DFT results

We ran DFT (PBEsol) on Ga<sub>2</sub>Al<sub>5</sub>As<sub>5</sub>Sb<sub>2</sub> [No. 160] and found that its cell volume (hexagonal axes, Z = 3) is 1025 Å³.

We ran PET-OMAD-S (machine-learned potential) on hafnium titanium germanide (HfTi<sub>3</sub>Ge<sub>2</sub>) [No. 107] and found that its cell volume is 198.6 Å³, its number of formula units Z is 2 and its volume per atom is 16.55 Å³.

When IrCo5 [Amm2] is calculated with DFT (PBE), the cell volume is 138.9 Å³ and the number of formula units Z is 2.

When Sn4SSe3 [Pm] is calculated with rev-vdW-DF2, the cell volume is 213.5 Å³ and the number of atoms in the cell is 8.

We ran MACE-MPA-0 (machine-learned potential) on the Fe-Pt-Ni compound FePtNi [No. 187] and found that its cell volume (3 atoms) is 39.30 Å³.

We ran vdW-DF-cx on Al2TeSe [P-3m1] and found that its cell volume (8 atoms) is 224.0 Å³.

When magnesium tin phosphide (MgSnP<sub>2</sub>) [No. 92] is calculated with DFT (r2SCAN), the cell volume (Z = 4) is 419.5 Å³.

When the Mn-Co-Cu-Ni compound MnCoCuNi [No. 47] is calculated with DFT (PBEsol), the cell volume (4 atoms) is 43.72 Å³.

When NbRuNiCu [Pmmm] is calculated with TM, the cell volume (4 atoms) is 52.49 Å³.

When beryllium titanium nitride (BeTi<sub>2</sub>N<sub>3</sub>) [No. 10] is calculated with r²SCAN+rVV10, the cell volume is 108.6 Å³ and the number of formula units Z is 2.

When BaYCu2O5 [Cmcm] is calculated with DFT (r2SCAN), the cell volume (36 atoms) is 481.0 Å³.

We ran PET-OMAD-S+D3(BJ) (machine-learned potential) on Ag<sub>2</sub>LiSbTe<sub>4</sub> [No. 121] and found that its cell volume is 486.9 Å³ and its number of formula units Z is 2.